crystal	symmetry	theory	unit cell volume [Å³]	number of formula units Z
In2ScGaN4	I-4m2	MACE-MPA-0 (machine-learned potential)	190.7	2